{"formula": "LuSc(BO3)2", "sg": "P-31c", "xc": "GGA-PBE", "cell volume (20 atoms) [Å³]": 218.8, "volume per atom [Å³]": 10.94}
{"formula": "1T-HfS2", "sg": "P-3m1", "xc": "rev-vdW-DF2", "volume of the conventional unit cell (Z = 1) [Å³]": 65.52, "volume per atom [Å³]": 21.84}
{"formula": "HfGeSi4N8", "sg": "Pm", "xc": "GGA-PBEsol", "unit cell volume [Å³]": 164.2, "number of formula units Z": 1}
{"formula": "wurtzite SiC", "xc": "GGA-PBE", "unit-cell volume (4 atoms) [Å³]": 41.95, "volume per atom [Å³]": 10.49}
{"formula": "BaMg2Zn2", "sg": "I4/mmm", "xc": "r2SCAN meta-GGA", "volume of the unit cell (Z = 2) [Å³]": 260.0}
{"formula": "Sc2NiIrGa4", "sg": "Amm2", "xc": "r2SCAN meta-GGA", "volume of the conventional unit cell (16 atoms) [Å³]": 257.0}
{"formula": "MgCr2TaO6", "sg": "R3", "xc": "GGA-PBEsol", "unit cell volume (hexagonal axes, 30 atoms) [Å³]": 304.4}
{"formula": "Hf2InGa", "sg": "P4/mmm", "xc": "WC", "unit cell volume [Å³]": 77.70, "number of atoms in the cell": 4}
{"formula": "Mg3Cd3HfO8", "sg": "C2/m", "xc": "MACE-MPA-0 (machine-learned potential)", "volume of the unit cell [Å³]": 383.7, "number of atoms in the cell": 30}
{"formula": "CoTi3O7", "sg": "P-1", "xc": "r2SCAN meta-GGA", "unit cell volume (22 atoms) [Å³]": 229.0, "volume per atom [Å³]": 10.41}
{"formula": "MgIn3As3Te", "sg": "R3m", "xc": "r²SCAN+rVV10", "unit cell volume (hexagonal axes) [Å³]": 704.4, "number of formula units Z": 3}
{"formula": "LaRuGe", "sg": "P4/nmm", "xc": "BLYP", "unit cell volume (Z = 2) [Å³]": 141.5}
{"formula": "CsAu3Si", "sg": "C2/m", "xc": "r2SCAN meta-GGA", "volume of the conventional unit cell [Å³]": 534.4, "number of atoms in the cell": 20, "volume per atom [Å³]": 26.72}
{"formula": "Y3O3BrF2", "sg": "P-3m1", "xc": "r²SCAN+rVV10", "conventional cell volume [Å³]": 284.0, "number of atoms in the cell": 18}
{"formula": "AlIn3Ge2S2", "sg": "C2", "xc": "HSE06 hybrid DFT", "conventional cell volume (16 atoms) [Å³]": 420.8}
{"formula": "Cu2ZnGeTe4", "sg": "I-42m", "xc": "DFT-LDA", "unit cell volume (Z = 2) [Å³]": 409.7, "volume per atom [Å³]": 25.61}
{"formula": "CaMg3La2Ir4", "sg": "C222", "xc": "MACE-MPA-0 (machine-learned potential)", "unit cell volume (20 atoms) [Å³]": 437.2}
{"formula": "WO3", "sg": "Pbcn", "xc": "HSE06 hybrid DFT", "unit cell volume [Å³]": 441.7, "number of atoms in the cell": 32}
{"formula": "Li4ScF7", "sg": "F-43m", "xc": "r2SCAN meta-GGA", "unit-cell volume [Å³]": 591.4, "number of atoms in the cell": 48, "volume per atom [Å³]": 12.32}
{"formula": "PdSi", "sg": "P213", "xc": "SevenNet-0 (machine-learned potential)", "unit-cell volume [Å³]": 115.4, "number of formula units Z": 4, "volume per atom [Å³]": 14.43}
{"formula": "YPdAsP", "sg": "P4/nmm", "xc": "GGA-PBEsol", "cell volume [Å³]": 145.2, "number of formula units Z": 2, "volume per atom [Å³]": 18.14}
{"formula": "Cu8SnSi", "sg": "P4/m", "xc": "HSE06 hybrid DFT", "cell volume (10 atoms) [Å³]": 129.4, "volume per atom [Å³]": 12.95}
{"formula": "Sr2ZnGa3", "sg": "Pmm2", "xc": "PET-OMAD-S (machine-learned potential)", "unit cell volume (Z = 1) [Å³]": 149.3}
{"formula": "ScAl2P3", "sg": "P-6m2", "xc": "GGA-PBE", "cell volume (6 atoms) [Å³]": 102.9}